DFT results

At the DFT (PBEsol) level, HfSiC2 (P3m1, no. 156) ((0001) plane strained biaxially by +0.8%) shows a C33 of 217.9 GPa, a C44 of 50.72 GPa, a ΔE vs. the undeformed cell of 1.124 meV atom⁻¹, an average of the two in-plane principal stresses (tension taken as positive) of 1.874 GPa, a Poisson's ratio (Voigt–Reuss–Hill average) of 0.332 and a speed of sound (longitudinal, polycrystalline) of 5.830 km s⁻¹.
According to HSE06@PBE, MgTe (P6_3mc, no. 186) (under an applied pressure of 1.5 GPa) has a calculated bandgap energy of 3.3 eV. Experimentally, MgTe (phase not stated) at ambient pressure has a band gap of 3.5 eV (approximate value).
According to G0W0 with the Bethe-Salpeter equation (from r2SCAN), BeSiO3 (Aem2, no. 39) (remark: estimated for the indirect exciton, with the direct one at 8.49 eV) has a calculated optical band gap (G0W0-BSE) of 8.30 eV.
According to r2SCAN+rVV10, LaPdP (P6_3/mmc, no. 194) has a volume of 21 Å3/atom.
At the DFT-LDA level, InGaAl2N4 (I-42m, no. 121) shows a volume of 12 Å3/atom.
According to DFT (PBEsol), O3-NaRhO2 has a CBM effective mass of 0.85 mₑ.
At the HSE06 hybrid DFT level, Ca2SnVO6 (P4/mmm, no. 123) (remark: doubtful) shows a magnetic moment per atom of 0.1 Bohr magnetons per atom.
According to HSE (25% exact exchange in Si, 33% in Ge) defect energies with mass action, 10^20.37 cm⁻³ Ga-doped Si after growth at 1200 °C in 10^0 bar of hydrogen followed by an anneal at 600 °C has a base-10 logarithm of the hole concentration per cm³ of 20.37, a decimal logarithm of the compensation charge density in cm⁻³ of 16.13 and a supersaturation (μ − μ_sat) of 0.191 eV.